When GeW (P-6m2) is calculated with AM05, the volume of the unit cell is 31.23 Å³ and the number of atoms in the cell is 2.